crystal & space group & method & result \\
\hline
Ti2GeO6 & C2 & HSE06 & unit cell volume (18 atoms) 268.9 Å³ \\
strontium thiogallate & #70 & HSE06 & unit cell volume (224 atoms) 5338 Å³ \\